Calculated properties

formula & symmetry & functional & remark & result \\
\hline
strontium calcium oxide (SrCa$_3$O$_4$) & #221 & r2SCAN+D4 & - & cell volume V 117.0 Å³; number of formula units Z 1; volume per atom 14.62 Å³ \\
intermetallic Y$_2$ZnGa$_3$Al$_4$ & #115 & HISS & - & cell volume V (10 atoms) 188.9 Å³; volume per atom 18.89 Å³ \\
aluminum gallium magnesium oxide (AlGaMgO$_4$) & #160 & PBEsol & - & cell volume V (hexagonal axes, Z = 3) 217.0 Å³ \\
hexagonal antiperovskite Ba$_3$NBi & - & PET-OMat-S (machine-learned potential) & - & cell volume V (10 atoms) 358.2 Å³ \\
Lu1 Na2 S3 Sc1 Se1 & #6 & PBEsol & - & cell volume V 168.7 Å³; number of formula units Z 1 \\
tungsten rhodium phosphide (W$_3$RhP$_2$) & #11 & r2SCAN+rVV10 & - & cell volume V (12 atoms) 170.8 Å³ \\
alpha-AlO(OH) & - & PBE+D3 & - & cell volume V (Z = 4) 118.4 Å³; volume per atom 7.400 Å³ \\
In16Se5S7 & Pm & SevenNet-0 (machine-learned potential) & doubtful: it relaxed to a cell whose proportions differ from the given one's by over 8% & cell volume V 781.1 Å³; number of formula units Z 1 \\
C1 Hf1 Te1 Zr1 & #160 & r2SCAN & - & cell volume V (hexagonal axes) 214.4 Å³; number of formula units Z 3 \\
calcium copper oxide (Ca$_3$Cu$_8$O$_{11}$) & #10 & r2SCAN+U+rVV10 & - & cell volume V (Z = 1) 259.4 Å³; volume per atom 11.79 Å³ \\
S1 Se1 Y2 & #160 & HSE06 & - & cell volume V (hexagonal axes) 269.6 Å³; number of atoms in the cell 12; volume per atom 22.46 Å³ \\
molybdenum tungsten nitride (MoW$_3$N$_8$) & #187 & r2SCAN+rVV10+SOC & - & cell volume V (12 atoms) 113.3 Å³ \\